Calculated properties

Crystal; Symmetry; Case; Functional; Result
CdHg₂Zn₂Te₅(100) surface; C2, No. 5; 5.0 Å film; HSE06; "mean distance to the nearest neighbour 2.617 Å; distance between the film's outermost nuclei 4.557 Å; shortest distance between two atoms 2.511 Å"
MgSnO₂; Pmm2, No. 25; atomically thin sheet, 1 layer; r²SCAN+rVV10; "mean distance to the nearest neighbour 2.040 Å; height between the outermost atoms 2.320 Å; lattice constant a 3.890 Å; lattice constant b 11.26 Å"
rhombohedral KNbO₃; -; -4.5% biaxial strain in the (11-20) plane, other dimensions held; HSE06; "mean distance to the nearest neighbour 2.032 Å; shortest distance from Nb to its first shell of neighbours 1.873 Å; longest distance from Nb to its first shell of neighbours 2.059 Å"
MgY₂Te₄; R3̄m, No. 166; on the lattice of MgBi2Te4; HSE06+D3; "mean distance to the nearest neighbour 2.966 Å; mean distance from the Y site to its 6 nearest neighbours 3.089 Å"
ZrAu; P4/mmm, No. 123; -; r²SCAN; "mean distance to the nearest neighbour 2.983 Å; lattice constant a 3.121 Å; lattice constant c 4.016 Å; mean distance from the Zr site to its 12 nearest neighbours 3.029 Å"
Na₂SeO₄; I4̄2m, No. 121; on the lattice of Na2TeO4; r²SCAN; "mean distance to the nearest neighbour 1.863 Å; mean distance from the Se site to its 4 nearest neighbours 1.652 Å"
chalcopyrite ZnSiP₂; I4̄2d, No. 122; +1.6% uniaxial strain along [100], other dimensions held; r²SCAN; "mean distance to the nearest neighbour 2.291 Å; shortest distance from Zn to its first shell of neighbours 2.376 Å; longest distance from Zn to its first shell of neighbours 2.378 Å"
Ba₂ZnO₂I₂; C2/m, No. 12; on the lattice of Sr2ZnO2I2; r²SCAN; mean distance to the nearest neighbour 2.448 Å
Sr₄N₂FI; R3̄m, No. 166; on the lattice of Sr4N2FBr; HSE06; "mean distance to the nearest neighbour 2.703 Å; mean distance from the I site to its 6 nearest neighbours 3.365 Å"
TlAsF₆; R3̄m, No. 166; on the lattice of TlSbF6; r²SCAN; "mean distance to the nearest neighbour 1.910 Å; mean distance from the As site to its 6 nearest neighbours 1.744 Å"
RbAu; P-6m2; on the lattice of CsAu; HSE06; "mean distance to the nearest neighbour 3.711 Å; mean distance from the Rb site to its 6 nearest neighbours 3.711 Å"
Ir₆NiGa₅; -; (001) thin film, about 13 Å thick ({110} on the underlying cubic axes), with Al for the outermost Ga; PBEsol; "mean distance to the nearest neighbour 2.539 Å; height between the outermost atoms 10.93 Å; distance from a replaced site to the nearest atom of the rest of the film 2.609 Å"
TiSSe; -; atomically thin sheet, +4% uniaxial strain in its plane, at right angles to a shortest lattice vector, other dimensions held; PBEsol; "mean distance to the nearest neighbour 2.450 Å; height between the outermost atoms 2.913 Å; shortest distance from S to its first shell of neighbours 2.397 Å; longest distance from S to its first shell of neighbours 2.410 Å"
Sr₃Cu₂Ga₇(100) surface; C2/m, No. 12; 13.7 Å film; r²SCAN; "mean distance to the nearest neighbour 2.701 Å; distance between the film's outermost nuclei 12.46 Å; shortest distance between two atoms 2.420 Å"
LaYAgZn(110) surface; F4̄3m, No. 216; 12.9 Å film; r²SCAN; "mean distance to the nearest neighbour 3.064 Å; distance between the film's outermost nuclei 10.80 Å; shortest distance between two atoms 2.997 Å"
Cu₂In; R3m, No. 160; on the lattice of Ag2In; r²SCAN; "mean distance to the nearest neighbour 2.738 Å; mean distance from the Cu site to its 12 nearest neighbours 2.975 Å"